rhombohedral K3Cu3As2 [#166] by r2SCAN shifted to the HSE06 gap -> refractive index n (λ → ∞) 2.64, optical dielectric constant 6.97, refractive index n (λ = 589 nm) 3.34, optical birefringence (λ → ∞) 0.183, double refraction for 589 nm light 0.766, direct absorption onset at α = 1 μm⁻¹ 2.06 eV
C6H7Br2NO [P21/c] by r2SCAN+rVV10 shifted to the HSE06 gap -> refractive index n (λ → ∞) 1.69, optical dielectric constant 2.85, refractive index n (λ = 589 nm) 1.71, optical birefringence (λ → ∞) 0.164, double refraction for 589 nm light 0.176, Abbe value 44
orthorhombic C4H6AgN3O5 [#62] by r2SCAN+rVV10 shifted to the HSE06 gap -> refractive index n (λ → ∞) 1.69, optical dielectric constant 2.85, refractive index n (λ = 589 nm) 1.71, optical birefringence (λ → ∞) 0.158, double refraction for 589 nm light 0.171, Abbe value 42
monoclinic C5H5N5 [#14] by r2SCAN+rVV10 shifted to the HSE06 gap -> refractive index n (λ → ∞) 1.76, optical dielectric constant 3.11, refractive index n (λ = 589 nm) 1.80, optical birefringence (λ → ∞) 0.288, double refraction for 589 nm light 0.308, Abbe value 33
orthorhombic KP4N7 [#31] by r2SCAN shifted to the HSE06 gap -> refractive index n (λ → ∞) 1.94, optical dielectric constant 3.78, refractive index n (λ = 589 nm) 1.97, optical birefringence (λ → ∞) 0.040, double refraction for 589 nm light 0.043, Abbe value 47
rhombohedral Sn2O3 (tin sesquioxide) [#148] by r2SCAN+rVV10 shifted to the HSE06 gap -> refractive index n (λ → ∞) 2.08, optical dielectric constant 4.31, refractive index n (λ = 589 nm) 2.18, optical birefringence (λ → ∞) 0.086, double refraction for 589 nm light 0.097, Abbe value 13
monoclinic Cu2CdGeTe3S [#8] by r2SCAN+rVV10 shifted to the HSE06 gap -> refractive index n (λ → ∞) 3.33, optical dielectric constant 11.1, refractive index n (λ = 589 nm) 3.35, optical birefringence (λ → ∞) 0.245, double refraction for 589 nm light 0.282, direct absorption onset at α = 1 μm⁻¹ 0.94 eV
LiGaBr3 [P21/m] by r2SCAN+rVV10 shifted to the HSE06 gap -> refractive index n (λ → ∞) 1.94, optical dielectric constant 3.77, refractive index n (λ = 589 nm) 2.00, optical birefringence (λ → ∞) 0.023, double refraction for 589 nm light 0.012, Abbe value 23
orthorhombic LiCoMnO4 [#74] by r2SCAN+U shifted to the HSE06 gap -> refractive index n (λ → ∞) 2.31, optical dielectric constant 5.35, refractive index n (λ = 589 nm) 2.43, optical birefringence (λ → ∞) 0.055, double refraction for 589 nm light 0.069, Abbe value 15
monoclinic SrAg2TeO6 [#14] by r2SCAN shifted to the HSE06 gap -> refractive index n (λ → ∞) 3.01, optical dielectric constant 9.07, refractive index n (λ = 589 nm) 2.09, optical birefringence (λ → ∞) 1.741, double refraction for 589 nm light 0.819, direct absorption onset at α = 1 μm⁻¹ 1.74 eV
monoclinic RaSeF [#12] by r2SCAN+rVV10 shifted to the HSE06 gap -> refractive index n (λ → ∞) 2.01, optical dielectric constant 4.03, refractive index n (λ = 589 nm) 2.07, optical birefringence (λ → ∞) 0.225, double refraction for 589 nm light 0.249, Abbe value 19
Rb2Li2PaTe4 [C2/m] by r2SCAN+rVV10 shifted to the HSE06 gap -> refractive index n (λ → ∞) 2.24, optical dielectric constant 5.04, refractive index n (λ = 589 nm) 2.38, optical birefringence (λ → ∞) 0.095, double refraction for 589 nm light 0.125, direct absorption onset at α = 1 μm⁻¹ 3.22 eV